Simulation summary

Crystal	Space group	Functional	Heat of formation [eV atom⁻¹]	lab value
cesium thallium chloride (CsTlCl3)	Fm-3m	r2SCAN+rVV10	-1.6	-
F2Mn2O4Zn	P42/mnm	DFT-PBE	-1.7	-
intermetallic ScZrTcPt	F-43m	DFT-r2SCAN	-0.8	-
O4SiSrZn	Cc	DFT-PBE	-2.5	-
manganese germanide (MnGe2)	I4/mcm	DFT-r2SCAN	0.1	-
ordered Hf0.5Ti0.5C	P4/nmm	MACE-MPA-0 (machine-learned potential)	-0.9	-
potassium copper platinum selenide (KCuPtSe3)	Cmcm	DFT-PBE	-0.5	-
BrInSe	Pmmn	r2SCAN+rVV10	-0.8	-
intermetallic W3Ag	Pm-3m	DFT-PBE	0.5	-
F2KNbO2	Cmc21	r2SCAN+rVV10	-3.1	-
thallium selenide (TlSe)	P63/mmc	r2SCAN+rVV10	-0.3	TlSe (I4/mcm): formation enthalpy -61.3 kJ/mol (298 K)
cesium indium carbide (CsIn2C4)	Pmma	r2SCAN+rVV10	-0.1	-
tungsten vanadium nitride (WVN)	P4/nmm	PET-OMAD-S (machine-learned potential)	-0.5	-
AgAlS4Si	Pc	DFT-r2SCAN	-0.8	-
scandium copper cadmium phosphide (ScCuCdP2)	P3m1	r2SCAN+rVV10	-0.7	-
Ba2BiTaO6	R-3	DFT-r2SCAN	-2.8	-